At the r²SCAN+rVV10 level, rhombohedral SnSb2Te4 (R-3m) shows a cell volume V (hexagonal axes) of 682.7 Å³ and a number of formula units Z of 3.